Simulation summary

PdIr2Mg3La3 in P-62m, no. 189 / r2SCAN / La 5d contribution to N(EF) in states per eV per La atom 0.92 / La 4f contribution to N(EF) in states per eV per La atom 0.085 / Ir 5d contribution to N(EF) in states per eV per Ir atom 0.29 / Pd 4d contribution to N(EF) in states per eV per Pd atom 0.11
Zn15Rh2La2(11-20) slab in R-3m, no. 166 / r2SCAN / surface energy 1.16 J/m²
Pt2NiMo in I4/mmm, no. 139 / r2SCAN / n(Mo 4d) per atom summed over filled states 5.2 / band center ε_4d − EF of occupied Mo states -3.30 eV / n(Ni 3d) per atom summed over filled states 8.8 / band center ε_3d − EF of occupied Ni states -1.77 eV / n(Pt 5d) per atom summed over filled states 8.8 / band center ε_5d − EF of occupied Pt states -4.38 eV
Zn2BeMgTe4 in P3m1, no. 156 / AM05 / electron band mass 0.14 m₀
Cd4MgSe2Te3 in R3m, no. 160 / r2SCAN+rVV10 / electron band mass 0.12 m₀
PdTe2(0001) grown on SnTe(111) / r2SCAN+rVV10 / minimum distance across the interface d_min 3.06 Å / interface dipole barrier 0.561 eV
Ga5As3Te3(010) slab in Pmm2, no. 25 / r2SCAN / adsorption energy of intact CH4 (r²SCAN) -0.09 eV
ReW2Si6 in Fmmm, no. 69, hydrogen interstitial (H_i) / r2SCAN / single-atom hydrogen binding energy in the host -2.05 eV / partial atomic volume of a single added H atom 3.8 Å³ / net cell magnetic moment change ΔM for one added H atom 0.00 μ_B
Ti2WO6 in P-31m, no. 162 / r2SCAN / reflectance at 589 nm 5.461 % / index of refraction at 589 nm 1.190 / extinction coefficient k at 589 nm 0.489 / index of refraction at 193 nm 1.648 / extinction coefficient k at 193 nm 1.129
Ga2Ca6NF in Fm-3m, no. 225 / r2SCAN / Ca 3d contribution to N(EF) in states per eV per Ca atom 0.51 / Ga 4s contribution to N(EF) in states per eV per Ga atom 0.014 / Ga 4p contribution to N(EF) in states per eV per Ga atom 1.62 / N 2p contribution to N(EF) in states per eV per N atom 0.017 / F 2p contribution to N(EF) in states per eV per F atom 0.007
LaPt in Cmcm / r2SCAN / Re εr at 633 nm wavelength 6.1 / imaginary part of the dielectric constant at a wavelength of 633 nm 12
CdPbOCl2 in P2_1/c, no. 14, 300 K / r2SCAN / κ_lat 0.88 W/m-K / lattice thermal conductivity κl in the absence of isotopic disorder 0.89 W/m-K / polycrystalline lattice thermal conductivity (100 nm grain size) 0.75 W/m-K / phonon thermal diffusivity Dph 0.53 mm²/s / constant-volume heat capacity 1.66 MJ/(m³ K) / heat-capacity-weighted anharmonic linewidth-to-frequency ratio in percent 5.7
In3Rh4Mg in I4/mmm, no. 139 / r2SCAN / shear modulus of elasticity 81.1 GPa / Young's modulus 209 GPa / Poisson's ratio 0.29 / density ρ 10.1 g/cm³ / bulk modulus (K) 162 GPa / A^U 0.16
Cu5Co3 in R-3m, no. 166 / r2SCAN / magnetic moment 0.23 μ_B/atom
Mg3In2S6 in P3m1 / r2SCAN+rVV10 / bulk elastic modulus 65 GPa
CdCaPH in P6_3mc, no. 186 / r2SCAN / shortest Cd–H bond length 1.86 Å / shortest Ca–H bond length 2.51 Å / shortest Cd–P bond length 2.57 Å
LuO4N in Aem2, no. 39 / r2SCAN+rVV10 / energy above the convex hull 36 meV/atom / crystal binding energy relative to isolated atoms 5.28 eV atom⁻¹ / density ρ 6.05 g/cm³
Ru2IrCo3Ni2 in Pmmm, +0.75% biaxial strain in the (001) plane / OFR2 / density of electronic states g(E) within roughly 0.2 eV on either side of the Fermi level 1.084 states/eV per atom / DOS spin polarization near EF -8.96 % / maximum site-projected spin moment 1.714 μ_B
Cu5Ni5Y2 in Pmmm, no. 47 / r2SCAN / interband contribution to ε2 at 3 eV 10 / interband contribution to ε2 at 5 eV 5.8
Sn3InZr12 in P4/mmm, no. 123 / r2SCAN / density of states at the Fermi level with spin-orbit coupling 0.80 per eV per atom
Rh8Ru in I4/mmm, no. 139 / r2SCAN / average interband ε₂ between 800 and 2500 nm 88
Pd7La3B2 in R-3m, no. 166 / r2SCAN / resistivity–mean free path product along the worst axis 18.9 ×10⁻¹⁶ Ω m²
Fr3PoF8 in I-42m, no. 121 / r2SCAN / Curie–Weiss temperature 263 K
Zr2Sm2O5SeS in I4mm, no. 107, nitrogen-on-oxygen substitution (N_O) / r2SCAN, against HSE06's band edges (remark: 4f levels left out) / EA − EV of the dopant 0.23 eV / distance of the deepest charge transition level from the closer band edge 0.23 eV